Bi4AuRh (P4/mmm) by r²SCAN+rVV10 -> K0 86 GPa
Cs2PdI2Br4 (I4/mmm) by r²SCAN+rVV10 -> K0 18 GPa
Pd2Pt3Zn4 (P-3m1) by r2SCAN -> K0 183 GPa
D019 Ti3In (P63/mmc) by r2SCAN -> K0 116 GPa